{"formula": "Na4ScPu3Se8", "sg": "R-3m", "xc": "r2SCAN+rVV10", "mn* parallel to the (001) plane [m_e]": 5.7}